* monoclinic UKRb2Te4 [P2/m, #10]: r2SCAN+rVV10 conduction-band effective mass along b 1.2 m₀, effective mass mn* for electrons 3° away from [101] 46 m₀
* AlSb (100) on CdZnTe2 (001) [zincblende (100)], lattice match 4: HSE (remark: not checked against measurements) valence-band offset (film minus the substrate) 0.07 eV, conduction-band offset (film minus the substrate) 0.09 eV
* SrSn3S4 [Pm], Li on Sr's site: HSE (0/-) acceptor level above the valence band 0.00 eV, (0/-) acceptor level below the conduction band 1.08 eV
* Ca2PBr [R-3m]: r2SCAN+rVV10 shear modulus 25.8 GPa, tensile modulus 63.7 GPa, negative ratio of transverse to axial strain 0.23, ρ 2.98 g/cm³, incompressibility K 39.5 GPa, elastic anisotropy index Aᵁ 0.14
* monoclinic In2Se2S [C2/m, #12], substitutional Mg impurity at the In site, Wyckoff position 4i (0.34, 0, -0.0), at the chemical potential limit that most favours the defect: r2SCAN+rVV10 with HSE06 band edges (remark: further charges may be stable; The perfect crystal gains by a distortion that a defect or a carrier set off in another calculation, so it is probably unstable at 0 K, and these numbers are for the undistorted form) formation energy at the VBM for charge state +3 1.08 eV, formation energy at the VBM for charge state +1 1.22 eV, formation energy at the VBM for charge state 0 1.24 eV, formation energy at the VBM for charge state -1 1.74 eV
* orthorhombic B5N3PAs [Imm2, #44], pressure: 2 GPa: TASK calculated electronic band gap 0.86 eV
* MoFe2B [Cmcm]: r²SCAN DOS at the Fermi level 0.50 per eV per atom
* tetragonal Co2MnTi3 [P4/mmm, #123]: r²SCAN partial DOS of Ti 3d states at EF per eV and Ti atom 0.43, partial DOS of Mn 3d states at EF per eV and Mn atom 0.34, partial DOS of Co 3d states at EF per eV and Co atom 0.21
* cubic BAs: r²SCAN slope of Eg(T) at 300 K from lattice expansion alone 0.01 meV/K, implicit (lattice dilation) part of the zero-point bandgap correction 8 meV, band gap shift at 300 K due to zero-point and thermal lattice expansion 9 meV
* monoclinic Zn2Na2TeO6 [C2/m, #12]: r²SCAN bulk modulus B0 89 GPa
* monoclinic Cr3KO8 [C2/m, #12]: r2SCAN+U K/G 1.59, longitudinal acoustic velocity 4.58 km s⁻¹, transverse wave speed cT 2.68 km s⁻¹, average sound velocity 2.97 km s⁻¹, Debye temperature 360 K, theoretical minimum κL 0.92 W/mK
* orthorhombic Pa2Se4I [Ima2, #46]: r2SCAN+rVV10 magnetic moment per atom 0.14 μ_B/atom
* half-Heusler BiPtCe: r2SCAN+rVV10 mean vibrational wavenumber of the Ce sublattice 124 cm^-1, mean vibrational wavenumber of the Pt sublattice 75 cm^-1, mean vibrational wavenumber of the Bi sublattice 91 cm^-1
* amorphous Sn49In34Mg17 oxide: r2SCAN with HSE06's shift (remark: a learned potential made the glass) RI at 633 nm 2.031
* tetragonal Au2Cu4Pt [I4/mmm, #139]: r²SCAN Cu–Au nearest-neighbor distance 2.63 angstrom, Pt–Cu nearest-neighbor distance 2.63 angstrom
* CH3LaO7S [P43]: r2SCAN+rVV10 ΔHf -1.83 eV per atom
* cubic IrNiY2 [Fm-3m, #225]: r²SCAN interband part of Im ε(ω) at a photon energy of 3 eV 9.7, interband part of Im ε(ω) at a photon energy of 5 eV 10
* rhombohedral InBiS2 [R-3m, #166]: r2SCAN+rVV10 mean atoms-in-molecules (AIM) charge on Bi 1.26 e, mean atoms-in-molecules (AIM) charge on In 0.74 e, mean atoms-in-molecules (AIM) charge on S -1.00 e
* tetragonal VZn2AcN4 [I-42m, #121]: r2SCAN shifted to the HSE06 gap ordinary-ray index of refraction at a wavelength of 589 nm 2.91, nc(589 nm) 2.90
* orthorhombic FeCaSrBaO5 [Imm2, #44], pressure: 4 GPa: MVS magnetic moment per atom 0.44 μ_B/atom
* tetragonal Mo2PrSi2C [P4/mmm, #123]: GGA-PBEsol electrical resistivity of a square nanowire 8 nm wide at 300 K 53.7 μΩ-cm
* Be4Te3Se [P-4m2], interstitial H, in the growth that favours it most: r2SCAN with HSE06 band edges formation energy at the VBM for charge state +1 1.33 eV, formation energy at the VBM for charge state 0 2.61 eV, formation energy at the VBM for charge state -1 3.21 eV
* monoclinic SnPtSeS2 [C2/m, #12]: r2SCAN+rVV10 calculated electronic band gap 1.32 eV
* monoclinic Nb2PdS4Se2 [C2/m, #12], under uniaxial strain of +1% in the [010] direction: HSE12s electronic density of states near the Fermi level (within about 0.2 eV) 0.129 states/eV per atom